First-principles data

Within r2SCAN+rVV10, CuIrTe₂ (Pnnm, #58) is found to have a cell volume V (Z = 2) of 161.0 Å³.